Calculated properties

When diffusion of interstitial indium in zinc-blende BN (charge state +1) is calculated with RPA+ on HSE06's orbitals (remark: this method missed its lab check), the activation energy for 3D migration is 6.62 eV.
When BiInTe2 (Fd-3m) is calculated with r²SCAN, the net magnetic moment μ is 0.00 μ_B/atom.
When tetragonal In5PtY (P4/mmm) is calculated with r²SCAN, the ħω_p is 5.50 eV, the rms Fermi velocity ⟨v_F²⟩^(1/2) is 8.61 ×10⁵ m/s, the resistivity–mean free path product (ρλ) is 14.6 ×10⁻¹⁶ Ω m², the smallest intraband plasma frequency is 4.13 eV, the Drude plasma energy (maximum over directions) is 6.07 eV and the product of bulk resistivity and mean free path (ρ0λ) along the optimal axis is 12.2 ×10⁻¹⁶ Ω m².
When rhombohedral Y2GeAt2 (R-3m) is calculated with r²SCAN+rVV10, the n(Y 4d) per atom summed over filled states is 1.9, the occupied Y 4d band centre relative to the VBM is -2.20 eV, the n(Ge 4s) per atom summed over filled states is 1.4, the occupied Ge 4s band centre relative to the VBM is -7.61 eV, the n(Ge 4p) per atom summed over filled states is 3.4 and the occupied Ge 4p band centre relative to the VBM is -1.16 eV.